Simulation summary

At the DFT-PBEsol level, Sc3InGaN5 (space group Cm) shows a volume of the unit cell (20 atoms) of 223.1 Å³ and a volume per atom of 11.15 Å³. According to DFT (r2SCAN), Ba2In7Si (space group P-4m2) has a volume of the unit cell (10 atoms) of 293.8 Å³ and a volume per atom of 29.38 Å³. According to hybrid DFT (HSE06), YSc3O8 (space group Cm) has a volume of the unit cell (24 atoms) of 266.0 Å³. According to DFT-PBEsol, ordered PbTi0.5Hf0.5O3 (space group I4mm, no. 107) has a volume of the unit cell (20 atoms) of 261.9 Å³. At the BEEF-vdW level, orthorhombic K3SbS4 shows a volume of the unit cell of 1000 Å³ and a number of formula units Z of 4. At the DFT-PBEsol level, As2Se (space group I41/amd, no. 141) shows a volume of the unit cell (Z = 4) of 252.9 Å³ and a volume per atom of 21.08 Å³. At the WC level, Al2GaAsP2 (space group P3m1, no. 156) shows a volume of the unit cell (Z = 1) of 129.1 Å³. At the r2SCAN+rVV10 level, ilmenite-type ZnGeO3 (space group R-3) shows a volume of the unit cell (hexagonal axes) of 294.3 Å³ and a number of formula units Z of 6. According to DFT-PBE, HfMoP2 (space group Imm2) has a volume of the unit cell (8 atoms) of 129.4 Å³. According to r2SCAN+rVV10, MnCo2Sn4 (space group R-3m) has a volume of the unit cell (hexagonal axes) of 348.8 Å³ and a number of atoms in the cell of 21. At the EAM (force field) level, Fe7Ni (space group R-3m) shows a volume of the unit cell (hexagonal axes, Z = 3) of 281.3 Å³ and a volume per atom of 11.72 Å³. At the DFT-PBEsol level, Ga5P4As (space group R3m) shows a volume of the unit cell (hexagonal axes) of 617.8 Å³, a number of formula units Z of 3 and a volume per atom of 20.59 Å³. According to rVV10, HgYNS (space group R-3m, no. 166) has a volume of the unit cell (hexagonal axes, Z = 6) of 482.1 Å³ and a volume per atom of 20.09 Å³. At the DFT (r2SCAN) level, AlBO3 (space group C2/c, no. 15) shows a volume of the unit cell of 299.6 Å³ and a number of formula units Z of 8. According to MACE-MPA-0 (machine-learned potential), ScInSnSiO7 (space group P1) has a volume of the unit cell (Z = 1) of 148.3 Å³. At the r2SCAN+D4 level, SbS3F5 (space group C2) shows a volume of the unit cell (Z = 2) of 349.2 Å³. According to MACE-MPA-0 (machine-learned potential), Cu3Cd2Si (space group P63/mmc, no. 194) has a volume of the unit cell of 180.4 Å³ and a number of atoms in the cell of 12. At the DFT-PBEsol level, CuCeOS (space group P4/nmm, no. 129) shows a volume of the unit cell of 122.6 Å³ and a number of atoms in the cell of 8. At the hybrid DFT (HSE06) level, CaLa2CSn (space group P4/mmm, no. 123) shows a volume of the unit cell of 136.9 Å³ and a number of formula units Z of 1. According to DFT-PBEsol, Zn2PbO3 (space group Immm, no. 71) has a volume of the unit cell of 149.5 Å³, a number of formula units Z of 2 and a volume per atom of 12.46 Å³. At the DFT-PBEsol level, SnCdPbS3 (space group P3m1, no. 156) shows a volume of the unit cell of 137.9 Å³ and a number of formula units Z of 1. According to r2SCAN+rVV10, NF3·HF (space group Cm, no. 8) has a volume of the unit cell (Z = 2) of 142.9 Å³. According to DFT-PBEsol, FeCaSrGeO6 (space group F-43m, no. 216) has a volume of the unit cell (Z = 4) of 433.1 Å³ and a volume per atom of 10.83 Å³. At the SevenNet-l3i5 (machine-learned potential) level, Ru5Nb3WTi (space group Pm, no. 6) shows a volume of the unit cell (Z = 1) of 157.7 Å³ and a volume per atom of 15.77 Å³.